- 2H-CuAlO2 (space group P63/mmc), temperature: 300: Boltzmann equation in r2SCAN orientation-averaged phonon thermal conductivity at 300 K from r²SCAN Boltzmann transport calculations 63.76 W/m-K, 300 K lattice thermal conductivity (LTC) in the lowest-κ direction from r2SCAN Boltzmann transport calculations 55.58 W/m-K, ratio of maximum to minimum directional lattice thermal conductivity at 300 K from the Boltzmann transport equation with the r2SCAN functional 1.44, average phonon linewidth-to-frequency ratio at 300 K from the Boltzmann transport equation with r2SCAN 1.28 %, relative coherence contribution to the lattice thermal conductivity at 300 K (BTE, r2SCAN) 0.34 % [observed: CuAlO2 (delafossite, R-3m): thermal conductivity 3.5 W/(m K) (298 K)]
- Cs₃TaTe₄ (space group Pnma, No. 62), temperature: 300: Boltzmann equation in r2SCAN+rVV10 orientation-averaged phonon thermal conductivity at 300 K from r²SCAN Boltzmann transport calculations 0.17 W/m-K, 300 K lattice thermal conductivity (LTC) in the lowest-κ direction from r2SCAN Boltzmann transport calculations 0.16 W/m-K, ratio of maximum to minimum directional lattice thermal conductivity at 300 K from the Boltzmann transport equation with the r2SCAN functional 1.10, mean relative phonon linewidth at 300 K (dispersion-corrected r2SCAN) 6.8 %, wave-like tunneling fraction of the lattice thermal conductivity at 300 K from r2SCAN with van der Waals corrections 60 %
- LiAg₃Si₂O₆ (space group Pca2₁, No. 29), temperature: 300: Boltzmann equation in r2SCAN+rVV10 orientation-averaged phonon thermal conductivity at 300 K from r²SCAN Boltzmann transport calculations 1.16 W/m-K, 300 K lattice thermal conductivity (LTC) in the lowest-κ direction from r2SCAN Boltzmann transport calculations 0.96 W/m-K, ratio of maximum to minimum directional lattice thermal conductivity at 300 K from the Boltzmann transport equation with the r2SCAN functional 1.53, mean relative phonon linewidth at 300 K (dispersion-corrected r2SCAN) 5.2 %, wave-like tunneling fraction of the lattice thermal conductivity at 300 K from r2SCAN with van der Waals corrections 49 %
- MgAlAsSe (space group R3m), temperature: 300, grain: 20: Boltzmann equation in r2SCAN orientation-averaged phonon thermal conductivity at 300 K from r²SCAN Boltzmann transport calculations 29.64 W/m-K, 300 K lattice thermal conductivity (LTC) in the lowest-κ direction from r2SCAN Boltzmann transport calculations 22.67 W/m-K, ratio of maximum to minimum directional lattice thermal conductivity at 300 K from the Boltzmann transport equation with the r2SCAN functional 1.46, average phonon linewidth-to-frequency ratio at 300 K from the Boltzmann transport equation with r2SCAN 0.49 %, relative coherence contribution to the lattice thermal conductivity at 300 K (BTE, r2SCAN) 0.20 %, average lattice thermal conductivity at 300 K for a grain size of 20 nm (r2SCAN) 5.6 W/m-K
- Lu₄C₃ (space group I4̄3d, No. 220), temperature: 300: Boltzmann equation in r2SCAN+rVV10 orientation-averaged phonon thermal conductivity at 300 K from r²SCAN Boltzmann transport calculations 6.31 W/m-K, 300 K lattice thermal conductivity (LTC) in the lowest-κ direction from r2SCAN Boltzmann transport calculations 6.31 W/m-K, ratio of maximum to minimum directional lattice thermal conductivity at 300 K from the Boltzmann transport equation with the r2SCAN functional 1.00, average phonon linewidth-to-frequency ratio at 300 K from the Boltzmann transport equation with r2SCAN 1.22 %, relative coherence contribution to the lattice thermal conductivity at 300 K (BTE, r2SCAN) 7.25 %
- CsYZnTe₃ (space group Cmcm, No. 63), temperature: 300: Boltzmann equation in r2SCAN orientation-averaged phonon thermal conductivity at 300 K from r²SCAN Boltzmann transport calculations 0.98 W/m-K, 300 K lattice thermal conductivity (LTC) in the lowest-κ direction from r2SCAN Boltzmann transport calculations 0.40 W/m-K, ratio of maximum to minimum directional lattice thermal conductivity at 300 K from the Boltzmann transport equation with the r2SCAN functional 3.99, mode-averaged phonon linewidth normalized by frequency at 300 K with the r2SCAN meta-GGA 2.7 %, relative coherence contribution to the lattice thermal conductivity at 300 K (r2SCAN) 9.00 %
- KInSiTe₄ (space group I222, No. 23), temperature: 300: Boltzmann equation in r2SCAN orientation-averaged phonon thermal conductivity at 300 K from r²SCAN Boltzmann transport calculations 0.79 W/m-K, 300 K lattice thermal conductivity (LTC) in the lowest-κ direction from r2SCAN Boltzmann transport calculations 0.33 W/m-K, ratio of maximum to minimum directional lattice thermal conductivity at 300 K from the Boltzmann transport equation with the r2SCAN functional 5.09, average phonon linewidth-to-frequency ratio at 300 K from the Boltzmann transport equation with r2SCAN 4.75 %, relative coherence contribution to the lattice thermal conductivity at 300 K (BTE, r2SCAN) 7.75 %
- Mg₃HgCd₂Sb₁₂ (space group C2, No. 5), temperature: 300: Boltzmann equation in r2SCAN+rVV10 orientation-averaged phonon thermal conductivity at 300 K from r²SCAN Boltzmann transport calculations 1.05 W/m-K, 300 K lattice thermal conductivity (LTC) in the lowest-κ direction from r2SCAN Boltzmann transport calculations 0.80 W/m-K, ratio of maximum to minimum directional lattice thermal conductivity at 300 K from the Boltzmann transport equation with the r2SCAN functional 1.56, average phonon linewidth-to-frequency ratio at 300 K from the Boltzmann transport equation with r2SCAN 3.03 %
- SrAl2As2O7 (space group R-3c), temperature: 300: Boltzmann equation in r2SCAN orientation-averaged phonon thermal conductivity at 300 K from r²SCAN Boltzmann transport calculations 3.71 W/m-K, 300 K lattice thermal conductivity (LTC) in the lowest-κ direction from r2SCAN Boltzmann transport calculations 2.48 W/m-K, ratio of maximum to minimum directional lattice thermal conductivity at 300 K from the Boltzmann transport equation with the r2SCAN functional 1.75, mode-averaged phonon linewidth normalized by frequency at 300 K with the r2SCAN meta-GGA 1.8 %, relative coherence contribution to the lattice thermal conductivity at 300 K (BTE, r2SCAN) 8.00 %
- Mg₅Se₄S (space group Cmc2₁, No. 36), temperature: 300: Boltzmann equation in r2SCAN orientation-averaged phonon thermal conductivity at 300 K from r²SCAN Boltzmann transport calculations 10.63 W/m-K, 300 K lattice thermal conductivity (LTC) in the lowest-κ direction from r2SCAN Boltzmann transport calculations 8.64 W/m-K, ratio of maximum to minimum directional lattice thermal conductivity at 300 K from the Boltzmann transport equation with the r2SCAN functional 1.49, average phonon linewidth-to-frequency ratio at 300 K from the Boltzmann transport equation with r2SCAN 0.77 %, relative coherence contribution to the lattice thermal conductivity at 300 K (BTE, r2SCAN) 1.62 %